Simulation summary

* PdIr3Co12 [P-6m2]: SevenNet-l3i5 (machine-learned potential) unit cell volume 194.7 Å³, number of formula units Z 1